Simulation summary

[r2SCAN+rVV10] monoclinic thallium titanium telluride TlTi2Te4 [C2/m]: unit cell volume (Z = 2) = 436.0 Å³